1. PdTaF6 [I4/mmm]: r²SCAN ΔE_hull 103 meV atom⁻¹, E_coh 4.93 eV per atom, ρ_calc 4.14 g/cm³, SOC-corrected formation energy -2.760 eV per atom